DFT results

formula & symmetry & system & functional & heat of formation [eV per atom] \\
\hline
MgPtP & Pnma & no spin & r²SCAN+rVV10 & -0.68 \\
NbTeSe4 & P2_1/c & - & vdW-DF3-opt2 & -0.39 \\
CrNbS2 & Pc & - & r²SCAN+rVV10 & -0.97 \\
Ca2Al2S2Se3 & P-3m1 & - & rVV10 & -1.51 \\